With B3LYP, we obtain for MgLa2TiO6 (R-3) a lowest optical phonon at the zone centre (negative if imaginary) of -29.14 cm⁻¹. With PET-OMAD-S (machine-learned potential), we obtain for Ta4Mo (R-3m) a lowest optical phonon at the zone centre (negative if imaginary) of 108.8 cm⁻¹. Calculations on CaAg2In (P4/mmm) with PBEsol yield a lowest optical phonon at the zone centre (negative if imaginary) of 43.66 cm⁻¹. Calculations on NaScPb2O6 (R3) (under biaxial strain of -0.5% in the (10-10) plane) with r²SCAN yield a lowest optical phonon at the zone centre (negative if imaginary) of 124.8 cm⁻¹, a mean electronic relative permittivity of 5.587 and a long-wavelength refractive index (mean over directions) of 2.364. With PET-OMat-S (machine-learned potential), we obtain for Ti4MnCu (P4/mmm) a lowest optical phonon at the zone centre (negative if imaginary) of 85.15 cm⁻¹. With PET-OMat-S (machine-learned potential), we obtain for NaLi3B2F10 (C2/m) (under biaxial strain of -0.5% in the (001) plane) a lowest optical phonon at the zone centre (negative if imaginary) of -111.1 cm⁻¹. Calculations on Sc2BAlN4 (P3m1) with SevenNet-l3i5 (machine-learned potential) yield a lowest optical phonon at the zone centre (negative if imaginary) of -352.6 cm⁻¹. Calculations on La2SbSe (R-3m) with PET-OMAD-S (machine-learned potential) yield a lowest optical phonon at the zone centre (negative if imaginary) of 105.5 cm⁻¹. With r²SCAN, we obtain for Y3Zn2CdIn6 (C2/m) (uniaxial strain ∥ [010]: +2%, transverse dimensions constant) a lowest optical phonon at the zone centre (negative if imaginary) of 43.04 cm⁻¹. Calculations on Hf8CuRuRh2 (I4/mmm) with r²SCAN yield a lowest optical phonon at the zone centre (negative if imaginary) of 54.59 cm⁻¹. Calculations on monoclinic Ba2BiTaO6 ([100] axis strained uniaxially by -1%) with PBEsol yield a lowest optical phonon at the zone centre (negative if imaginary) of 63.58 cm⁻¹, a mean electronic relative permittivity of 5.705 and a long-wavelength refractive index (mean over directions) of 2.389. Calculations on La2GaNiB2N2 (P-4m2) with SevenNet-0 (machine-learned potential) yield a lowest optical phonon at the zone centre (negative if imaginary) of 93.09 cm⁻¹. With PBEsol, we obtain for Na3In3SeS5 (P31m) (under 1.5 GPa) a lowest optical phonon at the zone centre (negative if imaginary) of 82.96 cm⁻¹. Calculations on MoPd5 (P-62m) with PBEsol yield a lowest optical phonon at the zone centre (negative if imaginary) of 111.5 cm⁻¹, a resistivity from phonons at 300 K (in the basal plane) of 45.17 μΩ cm, a resistivity from phonons at 300 K (along c) of 46.62 μΩ cm, an electron-phonon coupling constant λ of 0.391 and an electrons' mean free path at 300 K of 3.034 nm. Calculations on AuAgCl6 (R-3) (under biaxial strain of -0.5% in the (0001) plane) with N12 yield a lowest optical phonon at the zone centre (negative if imaginary) of 67.97 cm⁻¹. With r²SCAN, we obtain for SnSiC (Imm2) a lowest optical phonon at the zone centre (negative if imaginary) of 92.30 cm⁻¹. With r²SCAN, we obtain for Nb4Li3 (P6/mmm) a lowest optical phonon at the zone centre (negative if imaginary) of -128.1 cm⁻¹. Calculations on Hg6S5Te (P3m1) with r²SCAN yield a lowest optical phonon at the zone centre (negative if imaginary) of 12.17 cm⁻¹. With LDA, we obtain for As4Se3 (R-3m) (under 4.5 GPa) a lowest optical phonon at the zone centre (negative if imaginary) of 60.87 cm⁻¹. Calculations on Ga3BP4 (R3m) with r²SCAN yield a lowest optical phonon at the zone centre (negative if imaginary) of 73.68 cm⁻¹. With PBEsol, we obtain for MgHf4InN2 (P-6m2) a lowest optical phonon at the zone centre (negative if imaginary) of 44.86 cm⁻¹, a resistivity from phonons at 300 K (in the basal plane) of 39.90 μΩ cm, a resistivity from phonons at 300 K (along c) of 67.84 μΩ cm, an electron-phonon coupling constant λ of 0.362 and an electrons' mean free path at 300 K of 5.676 nm. With r²SCAN, we obtain for GaAl3AsBi3 (P3m1) (lattice parameters set to GaAl3AsSb3 values) a lowest optical phonon at the zone centre (negative if imaginary) of 25.21 cm⁻¹. Calculations on Cu2ZnSiS4 (Pc) (+2% uniaxial strain along [100]) with PBEsol yield a lowest optical phonon at the zone centre (negative if imaginary) of 68.52 cm⁻¹, a mean electronic relative permittivity of 7.797 and a long-wavelength refractive index (mean over directions) of 2.792. With PBEsol, we obtain for BiTeS (C2/m) (uniaxial strain ∥ [010]: +3.6%, transverse dimensions constant) a lowest optical phonon at the zone centre (negative if imaginary) of 27.18 cm⁻¹.